tetragonal PtPdRhNi (I-4m2, No. 119) by r2SCAN -> imaginary part of the dielectric constant due to interband transitions at 0.5 eV 110, imaginary part of the dielectric constant due to interband transitions at 0.75 eV 89, imaginary part of the dielectric constant due to interband transitions at 1 eV 72, imaginary part of the dielectric constant due to interband transitions at 1.25 eV 56, imaginary part of the dielectric constant due to interband transitions at 1.5 eV 43, imaginary part of the dielectric constant due to interband transitions at 2 eV 28
Y6SbP3S2 (C2/m) by r2SCAN -> imaginary part of the dielectric constant due to interband transitions at 0.5 eV 6.2, imaginary part of the dielectric constant due to interband transitions at 0.75 eV 1.9, imaginary part of the dielectric constant due to interband transitions at 1 eV 1.7, imaginary part of the dielectric constant due to interband transitions at 1.25 eV 2.1, imaginary part of the dielectric constant due to interband transitions at 1.5 eV 2.3, imaginary part of the dielectric constant due to interband transitions at 2 eV 4.2
rhombohedral AuPd3Sc4 (R-3m, No. 166) by r2SCAN -> imaginary part of the dielectric constant due to interband transitions at 0.5 eV 30, imaginary part of the dielectric constant due to interband transitions at 0.75 eV 9.1, imaginary part of the dielectric constant due to interband transitions at 1 eV 9.4, imaginary part of the dielectric constant due to interband transitions at 1.25 eV 9.1, imaginary part of the dielectric constant due to interband transitions at 1.5 eV 6.4, imaginary part of the dielectric constant due to interband transitions at 2 eV 4.6
tetragonal Ir3NiHf4 (I4/mmm, No. 139) by r2SCAN -> imaginary part of the dielectric constant due to interband transitions at 0.5 eV 77, imaginary part of the dielectric constant due to interband transitions at 0.75 eV 54, imaginary part of the dielectric constant due to interband transitions at 1 eV 33, imaginary part of the dielectric constant due to interband transitions at 1.25 eV 22, imaginary part of the dielectric constant due to interband transitions at 1.5 eV 17, imaginary part of the dielectric constant due to interband transitions at 2 eV 12
orthorhombic GaAu4Ag (Imma, No. 74) by r2SCAN -> imaginary part of the dielectric constant due to interband transitions at 3 eV 7.1, imaginary part of the dielectric constant due to interband transitions at 5 eV 4.7
orthorhombic Au2Sc3La (Pmc21, No. 26) by r2SCAN -> imaginary part of the dielectric constant due to interband transitions at 0.5 eV 55, imaginary part of the dielectric constant due to interband transitions at 0.75 eV 37, imaginary part of the dielectric constant due to interband transitions at 1 eV 35, imaginary part of the dielectric constant due to interband transitions at 1.25 eV 30, imaginary part of the dielectric constant due to interband transitions at 1.5 eV 26, imaginary part of the dielectric constant due to interband transitions at 2 eV 15
tetragonal AgTh2 (I4/mcm, No. 140) by r2SCAN -> imaginary part of the dielectric constant due to interband transitions at 3 eV 7.4, imaginary part of the dielectric constant due to interband transitions at 5 eV 5.5
hexagonal IrYP (P63/mmc, No. 194) by r2SCAN -> imaginary part of the dielectric constant due to interband transitions at 0.5 eV 29, imaginary part of the dielectric constant due to interband transitions at 0.75 eV 23, imaginary part of the dielectric constant due to interband transitions at 1 eV 18, imaginary part of the dielectric constant due to interband transitions at 1.25 eV 17, imaginary part of the dielectric constant due to interband transitions at 1.5 eV 9.6, imaginary part of the dielectric constant due to interband transitions at 2 eV 8.9